DFT results

[Boltzmann equation in PET-MAD, on a structure that the potential relaxed and DFT didn't] monoclinic Al4Ga2O9 (space group C2/m), temperature: 300: average lattice thermal conductivity at 300 K from the Boltzmann transport equation with a machine-learned potential = 14.85 W m⁻¹ K⁻¹, directionally averaged lattice thermal conductivity κ_L of the isotopically pure crystal at 300 K from the phonon BTE with an ML potential = 14.95 W m⁻¹ K⁻¹, average phonon broadening relative to mode frequency at 300 K from the BTE with a machine-learning force field = 1.14 %, relative coherence contribution to the lattice thermal conductivity at 300 K (BTE, machine-learned potential) = 5.61 %, τ_4ph⁻¹/τ_tot⁻¹ for heat-carrying phonons at T = 300 K (machine-learned potential, Boltzmann equation) = 4.5 %, phonon mean-free-path at a normalised accumulated thermal conductivity of 0.5 at 300 K (Peierls–Boltzmann equation, ML interatomic potential) = 69.4 nm